Computed values

Q: What does r²SCAN+rVV10 give for Cm B4C(010) on a Pnma SrCaGe(101) substrate?
A: The minimum distance across the interface d_min is 1.96 Å.

Task: estimate the r²SCAN result for tetragonal Al2Fe5W (No. 139).
Answer: plasma energy 2.12 eV, rms Fermi velocity ⟨v_F²⟩^(1/2) 1.83 ×10⁵ m/s, ρ_0λ product 22.2 ×10⁻¹⁶ Ω m², min. plasma freq. 1.95 eV, maximum plasma frequency 2.20 eV and resistivity–mean free path product along the best axis 21.0 ×10⁻¹⁶ Ω m²

Q: What does r²SCAN+rVV10 give for triclinic C10H12O14Y2 (No. 2)?
A: The ΔE_f is -1.27 eV per atom.

Task: estimate the r²SCAN result for BaZnAsO (P-3m1).
Answer: K/μ 2.30, longitudinal wave speed c_L 4.28 km s⁻¹, shear wave velocity 2.25 km s⁻¹, average sound velocity 2.51 km s⁻¹, Debye temperature 268 K and theoretical minimum κ_L 0.62 W m⁻¹ K⁻¹

Q: What does r²SCAN give for orthorhombic Co2NbSb2Y (No. 31)?
A: The elastic stiffness constant C44 is 55.2 GPa, the elastic stiffness constant C55 is 64.6 GPa and the elastic stiffness constant C66 is 97.5 GPa.

Q: What does r²SCAN give for orthorhombic GaIr3Zn2 (No. 65)?
A: The reflectance at a wavelength of 450 nm is 45 %, the reflectance at a wavelength of 550 nm is 41 %, the reflectance at a wavelength of 633 nm is 38 % and the reflectance at a wavelength of 650 nm is 38 %.

Q: What does fully quasi-harmonic phonons in HSE06 (with r²SCAN's k-mesh correction) give for Mg3SeS2 (Cc)?
A: The HSE06 fully quasi-harmonic mean linear CTE at 300 K is 5.8 ×10⁻⁶ K⁻¹.

Task: estimate the r²SCAN+rVV10 result for Tl3Sr2PaS6 (C2/m).
Answer: energy above the convex hull 0.0 meV/atom, cohesive energy per atom 4.59 eV per atom, theoretical density 5.98 g cm⁻³ and DFT+SOC formation energy -1.539 eV per atom

Task: estimate the r²SCAN result for orthorhombic Bi3NbO7 (No. 20).
Answer: energy above the convex hull 17 meV/atom, cohesive energy per atom 4.84 eV per atom, theoretical density 8.44 g cm⁻³ and DFT+SOC formation energy -1.695 eV per atom

Task: estimate the r²SCAN result for trigonal Pt2Sc4Zn3 (No. 164).
Answer: elastic stiffness constant C11 166 GPa, elastic stiffness constant C12 85.7 GPa, elastic stiffness constant C13 65.0 GPa, elastic stiffness constant C33 141 GPa, elastic stiffness constant C44 30.4 GPa and elastic stiffness constant C14 9.4 GPa

Task: estimate the r²SCAN result for tetragonal GeSb2Ti5 (No. 140).
Answer: Δa/a (%) per 1% ΔV/V 0.29 and percent expansion of the c axis for 1% volume expansion 0.41

Q: What does r²SCAN give for tetragonal GeMgPt4Zn2 (No. 123)?
A: The plasma energy is 6.51 eV, the rms Fermi velocity ⟨v_F²⟩^(1/2) is 10.2 ×10⁵ m/s, the ρ_0λ product is 12.8 ×10⁻¹⁶ Ω m², the min. plasma freq. is 5.95 eV, the maximum plasma frequency is 7.49 eV and the resistivity–mean free path product along the best axis is 9.63 ×10⁻¹⁶ Ω m².

Q: What does r²SCAN give for tetragonal In2LaMg2 (No. 139)?
A: The volume-normalised absorption cross-section of a small spherical particle in water over 400–700 nm is 18 μm²/μm³ and the volume-normalised absorption cross-section of a small spherical particle in water over 700–1350 nm is 5.3 μm²/μm³.

Task: estimate the r²SCAN+rVV10 with HSE06 band edges result for Se vacancy in příbramite (CuSbSe2) (Pnma) (site 4c at 0.12 0.25 0.32) (remark: further charges may be stable).
Answer: (2+/0) CTL above the VBM 0.45 eV and (2+/0) CTL below the CBM 0.76 eV

Q: What does r²SCAN give for orthorhombic AgO13P4Ta (No. 19)?
A: The mean Bader charge on silver atoms is 0.81 e, the mean Bader charge on tantalum atoms is 3.18 e, the mean Bader charge on phosphorus atoms is 3.88 e and the mean Bader charge on oxygen atoms is -1.50 e.

Task: estimate the r²SCAN result for monoclinic F7Fr3Nb (No. 8).
Answer: energy above the convex hull 30 meV/atom, theoretical density 5.72 g cm⁻³ and DFT+SOC formation energy -3.123 eV per atom